Computed values

Pb2RuCl8 (C2/m) | r2SCAN+rVV10 | m*$_e$ (∥ layers): 20 m₀ | electron effective mass for density of states calculations: 13 m₀ | N$_C$ (300 K): 1.2e+21 cm^-3 | CB1–CB2 separation within the CBM spin channel: 0.04 eV | effective hole mass: 3.5 m₀ | in-plane hole mass: 2.5 m₀